| Compound | Symmetry | Theory | Result |
|---|---|---|---|
| Sc₂SiS | I4₁/amd | r²SCAN, with independent particles | film k at 193 nm 1.57; 193 nm refractive index (RI) of the film 1.80 |
| Tb2AlGe3 | Pnma | r²SCAN, with independent particles | film k at 193 nm 2.38; 193 nm refractive index (RI) of the film 1.20 |
| MgIn₂Ge₂ | P4/mbm | r²SCAN+rVV10, with independent particles | film k at 193 nm 2.10; 193 nm refractive index (RI) of the film 0.33 |
| Y3VO6 | Cmc21 | r²SCAN+U with the gap of HSE06, with independent particles | film k at 193 nm 0.30; 193 nm refractive index (RI) of the film 2.54 |
| MnRuSn | P4/nmm | r²SCAN, with independent particles | film k at 193 nm 1.89; 193 nm refractive index (RI) of the film 1.39; thickness for OD 3 at 193 nm 58 nm |